B2 LiAg
functional: r²SCAN
cell volume V (Z = 1): 30.99 Å³

monoclinic TlInCl6 [C2/m, no. 12]
functional: r²SCAN+rVV10
cell volume V (Z = 2): 420.0 Å³

monoclinic Cu2HgGeSe3Te [Cm, no. 8]
functional: HISS
cell volume V (16 atoms): 390.1 Å³

hexagonal Ti4AuInC2 [P-6m2, no. 187]
functional: r²SCAN
cell volume V (Z = 1): 115.4 Å³

ordered Hf0.5Zr0.5O2 [I41/a, no. 88]
functional: PET-OMat-S (machine-learned potential)
cell volume V (24 atoms): 273.6 Å³

rhombohedral Hf6GaN [R-3, no. 148]
functional: PBEsol
cell volume V (hexagonal axes, 24 atoms): 442.2 Å³

orthorhombic LaAuZn2In [F222, no. 22]
functional: PBEsol
cell volume V: 415.8 Å³
number of atoms in the cell: 20
volume per atom: 20.79 Å³

SnGe [P63/mmc]
functional: LDA
cell volume V: 91.44 Å³
number of formula units Z: 2